compound  symmetry  theory  result
alpha-sodium disulphide  P-62m, #189  r2SCAN  phonon free energy F_ph(50 K) 32 meV per atom; phonon free energy F_ph(100 K) 29 meV per atom; phonon free energy F_ph(200 K) 10 meV per atom; phonon free energy F_ph(298 K) -19 meV per atom; phonon free energy F_ph(600 K) -151 meV per atom; phonon free energy F_ph(1000 K) -385 meV per atom
C14H24N2NiO15P4  C2/c, #15  r2SCAN+rVV10  maximum local spin moment 1.684 μB